Compound	Space group	Functional	Unit cell volume [Å³]	Number of formula units Z
intermetallic CaNi$_4$In	F$\bar{4}$3m, No. 216	PBE	351.6	4